Simulation summary

| crystal | symmetry | functional | Te 5s-band center vs. VBM (occupied states) [eV] | 5p orbital population per Te atom (occupied states) | Te 5p-band center vs. VBM (occupied states) [eV] | 4p orbital population per Se atom (occupied states) | Se 4p-band center vs. VBM (occupied states) [eV] |
|---|---|---|---|---|---|---|---|
| HgGa$_{2}$Te$_{3}$Se | P1, No. 1 | r2SCAN+rVV10 | -10.85 | 4.4 | -2.29 | 4.6 | -2.73 |